crystal; space group; method; g(E_F) [per eV per atom]
Ag1 Bi4 Rh3 Sr2; P-4m2; r2SCAN+rVV10; 0.66
Hf2 Pt2 Zr1; P4/mbm; r²SCAN; 0.88